r2SCAN, from the Fermi surface run on rhombohedral HfNbC2 (space group R-3m, no. 166) finished: mean plasma energy ħω_p = 5.84 eV
r2SCAN, from the Fermi surface run on tetragonal YAu2 (space group I4/mmm, no. 139) finished: mean plasma energy ħω_p = 4.93 eV
r2SCAN, from the Fermi surface run on Li2PdGa (space group F-43m) finished: mean plasma energy ħω_p = 7.60 eV